Calculated properties

[r2SCAN+rVV10 shifted to the HSE06 gap] rhombohedral Bi2S2Te (R-3m): theoretical blueshift of the absorption onset from the bandgap = 0.10 eV, direct absorption edge (α = 10 μm⁻¹) = 2.00 eV, α at 589 nm (direct transitions only) = 21 per μm, ideal PCE at 0.5 μm absorber thickness (direct transitions only) = 24.7 %
[MS1] monoclinic ordered Sn0.5Ge0.5Se0.5Te0.5 (Pm): formation enthalpy = -0.19 eV per atom
[r2SCAN] trigonal Ga2La3Zn (P-3m1): mass per unit volume = 6.41 g/cm3, signed distance to the hull of all other phases (positive above) = 41 meV atom⁻¹, E_coh = 3.69 eV per atom, density of states at the Fermi level = 0.84 per eV per atom
[r2SCAN] tetragonal AgHfZn (P4/nmm): Hf 5d partial density of states at the Fermi level per eV per Hf atom = 0.74, Ag 4d partial density of states at the Fermi level per eV per Ag atom = 0.048, Zn 3d partial density of states at the Fermi level per eV per Zn atom = 0.011
[r2SCAN] orthorhombic perovskite terbium scandate, temperature: 300 K: percentage ratio of third-order to harmonic forces under classical thermal sampling = 14, percentage contribution of four-phonon processes to the scattering of heat-carrying phonons = 15, percentage contribution of tunneling to thermal conductivity = 13
[r2SCAN] orthorhombic Ir4Ti3Zn (Pmma): ⟨ε2^inter⟩ (800–2500 nm) = 31
[r2SCAN] hexagonal BBi3O9Te (P63), temperature: 300 K: frequency at 50% cumulative lattice thermal conductivity = 34 cm⁻¹, frequency at 90% cumulative lattice thermal conductivity = 100 cm⁻¹
[r2SCAN+U] monoclinic Cu2O6RhSe (C2/c): minimum Se–O interatomic distance = 1.70 Å, minimum Cu–O interatomic distance = 1.91 Å, minimum Rh–O interatomic distance = 1.97 Å
[r2SCAN] tetragonal B2Ru5WZr2 (P4/mbm): unscreened Drude ħω_p = 2.32 eV, minimum unscreened plasma energy over polarizations = 2.05 eV, lowest plasmon energy = 11.16 eV, percentage of solar radiation absorbed by an opaque slab = 44 %, visible light transmission (VLT) through a 10 nm film = 13 %, bandwidth of hyperbolic dispersion = 0.00 eV
[r2SCAN] Sc3S2 (R-3m): minimum Sc–S interatomic distance = 2.58 Å
[HSE06+SOC] monoclinic Bi4GeS7 (Cm): 300 K conductivity-to-relaxation-time ratio (undoped) = 4.8e-05 ×10¹⁸ per Ω m s, 600 K conductivity-to-relaxation-time ratio (undoped) = 0.030 ×10¹⁸ per Ω m s, 900 K conductivity-to-relaxation-time ratio (undoped) = 0.31 ×10¹⁸ per Ω m s
[r2SCAN with HSE06 band edges] Sr2BiScO6 (P21/c), interstitial H, in the growth that favours it most (remark: further charges may be stable): charge-state +1 formation energy (EF at the VB maximum) = -1.43 eV, charge-state -1 formation energy (EF at the VB maximum) = 4.42 eV
[r2SCAN] tetragonal CaGa2NiRh (I-4m2): L* value = 80, a* coordinate in CIELAB color space = 1, CIELAB b* = 6, C* value in CIELAB color space = 6
[r2SCAN+SOC] orthorhombic PdSeSi (Pca21): VB spin splitting = 34 meV, conduction-band spin splitting Δc = 30 meV
[r2SCAN+rVV10 with HSE06 band edges] tetragonal As4BeCdSn2 (I-4), substitutional O impurity at the As site, Δμ at the growth limit of lowest defect ΔHf: defect formation energy at mid-gap = 3.42 eV
[r2SCAN+U] monoclinic Cl4INaU (C2/m): ΔE_hull = 41 meV atom⁻¹, mass per unit volume = 3.30 g/cm3
[r2SCAN] diaspore (aluminium oxyhydroxide): rms displacement u_rms of Al along [100] at T = 298 K = 0.057 Å, Al rms displacement from equilibrium along b, ⟨u_b²⟩^(1/2), at 298 K = 0.053 Å, r.m.s. amplitude of thermal vibration of Al along the c-axis at T = 298 K = 0.060 Å, rms displacement u_rms of O along [100] at T = 298 K = 0.063 Å, O rms displacement from equilibrium along b, ⟨u_b²⟩^(1/2), at 298 K = 0.062 Å, r.m.s. amplitude of thermal vibration of O along the c-axis at T = 298 K = 0.062 Å
[PBEsol] hexagonal B4C3HfTa2W2(20-23) slab (P-6m2): surface formation energy = 3.60 J/m²
[r2SCAN+rVV10] monoclinic ordered Rb1.5K0.5O (C2/m): ⟨q_Bader⟩(Rb) = 0.75 e, ⟨q_Bader⟩(K) = 0.77 e, ⟨q_Bader⟩(O) = -1.51 e
[r2SCAN] sillimanite (Al2SiO5) (Pnma), at 600 K: median mean free path (MFP) of heat-conducting phonons = 20 nm, median group velocity of heat-carrying phonons = 4.5 km/s, median lifetime of heat-carrying phonons = 4.0 ps
[r2SCAN] Ti2CP (P63/mmc): unscreened Drude ħω_p = 4.22 eV, minimum unscreened plasma energy over polarizations = 3.38 eV, lowest plasmon energy = 20.47 eV, percentage of solar radiation absorbed by an opaque slab = 50 %, visible light transmission (VLT) through a 10 nm film = 24 %, bandwidth of hyperbolic dispersion = 0.00 eV
[r2SCAN+rVV10] cubic ordered Cd0.875Zn0.125Te(110) slab (F-43m), terminated by Te over a half-occupied layer of Cd4Te2 and Cd3ZnTe4, from the bulk band edges: surface electron affinity = 4.45 eV
[r2SCAN] cubic Eu2H6Ru (Fm-3m): average Bader volume of Eu = 19.4 Å3, average Bader volume of Ru = 16.3 Å3, average Bader volume of H = 8.2 Å3
[r2SCAN] tetragonal Mo8Ta (I4/mmm): elastic stiffness constant C11 = 480 GPa, elastic stiffness constant C12 = 160 GPa, elastic stiffness constant C13 = 158 GPa, elastic stiffness constant C33 = 481 GPa, elastic stiffness constant C44 = 103 GPa, elastic stiffness constant C66 = 107 GPa
[r2SCAN+U] triclinic MnNi2O24P6V3 (P1): elastic stiffness constant C11 = 212 GPa, elastic stiffness constant C12 = 120 GPa, elastic stiffness constant C13 = 105 GPa, elastic stiffness constant C22 = 225 GPa, elastic stiffness constant C23 = 110 GPa, elastic stiffness constant C33 = 231 GPa
[HSE06] double perovskite GeLa2MgO6, at 20 gigapascals: lowest zone-center optical phonon frequency (negative if imaginary) = 45.39 cm⁻¹
[r2SCAN+D3(BJ)] trigonal Br2GeY2 (P-3m1): V/N = 28.8 Å³ per atom
[r2SCAN] orthorhombic Cl7In2RbSn2 (Imm2): Eg (r2SCAN, no SOC) = 2.01 eV
[GW (G₀W₀@r2SCAN)] orthorhombic AsBiCa2O6 (Cmc21): theoretical band gap = 5.40 eV
[r2SCAN+rVV10] C11H16Cl2N2OPdS (P-1): theoretical band gap = 2.34 eV
[r2SCAN] Y2AgC (R-3m): Y 4d partial density of states at the Fermi level per eV per Y atom = 0.62, Ag 4d partial density of states at the Fermi level per eV per Ag atom = 0.036, C 2p partial density of states at the Fermi level per eV per C atom = 0.12
[r2SCAN+rVV10] orthorhombic NPTe (Pca21): mass per unit volume = 5.10 g/cm3, signed distance to the hull of all other phases (positive above) = 474 meV atom⁻¹, E_coh = 3.39 eV per atom, density of states at the Fermi level = 0.07 per eV per atom